DFT results

1. Ca3YZn4 (space group #123): r²SCAN CIELAB lightness 75, CIELAB a* 2, CIE b* -6, CIE 1976 a,b chroma 6
2. Ta2O2(SO4)3 (space group #33): r²SCAN effective mass of electrons 5.70 m₀
3. Ra2CrNbO6 (space group #225): r2SCAN+U net spin moment 0.00 μ_B/atom
4. TiSiO4 (space group #216), H_{i}: r2SCAN with HSE06 band edges donor level (0/+) above E_v 4.15 eV, donor level (0/+) below E_c 1.70 eV, acceptor level (−/0) above E_v 4.70 eV, acceptor level (−/0) below E_c 1.15 eV
5. Hf2Ta2Al3 (space group #191): HISS near-Fermi-level density of states (DOS, window half-width ≈ 0.2 eV) 0.367 states/eV per atom
6. AlPoCl (space group #58): r2SCAN+rVV10 electron m* (∥ c) 0.15 m₀, effective electron mass in the a direction 0.46 m₀, effective electron mass in the b direction 0.68 m₀
7. C2/m SrBi2O4(100) on an Aea2 Si2CN4(100) substrate: r2SCAN+rVV10 with HSE06 band edges valence band offset (SrBi2O4 relative to Si2CN4) -0.22 eV, conduction band offset (SrBi2O4 relative to Si2CN4) -2.46 eV
8. GaAlAsP (space group #160): r²SCAN theoretical smallest valence-to-conduction band separation at the same k-point 1.69 eV